First-principles data

- arsenopyrite-type RhP2 (P21/c): r²SCAN unit cell volume (12 atoms) 181.3 Å³, volume per atom 15.11 Å³
- GdMnP (P-62m): PBE+U unit-cell volume (Z = 3) 163.3 Å³, volume per atom 18.15 Å³
- layered lithium nickelate: PBEsol unit cell volume (hexagonal axes) 98.94 Å³, number of formula units Z 3
- Hg2 S1 Te1 (R3m): PBEsol unit-cell volume (hexagonal axes, 12 atoms) 359.7 Å³
- Pt7 Sc1 (Fm$\bar{3}$m): r²SCAN cell volume V 497.9 Å³, number of formula units Z 4, volume per atom 15.56 Å³
- pyrochlore lutetium stannate: r²SCAN volume of the unit cell 1092 Å³, number of formula units Z 8, volume per atom 12.41 Å³
- Hf1 Mo2 V1 (P2/m): r²SCAN volume of the conventional unit cell 65.06 Å³, number of formula units Z 1, volume per atom 16.26 Å³
- VNiAs (Pnma): r2SCAN+rVV10 cell volume V (12 atoms) 157.1 Å³
- Ag3Cu3In2 (Pmm2): PBEsol cell volume V 132.3 Å³, number of formula units Z 1
- Al1 Mo2 Rh1 (Cmmm): HISS volume of the unit cell (8 atoms) 115.4 Å³
- Bi4 S6 Sb4 Se1 Te5 (Pm): PET-OMat-S+D3(BJ) (machine-learned potential) volume of the unit cell 564.8 Å³, number of formula units Z 1
- Al3 In3 S8 Si1 (P222): PBEsol unit cell volume 347.1 Å³, number of atoms in the cell 15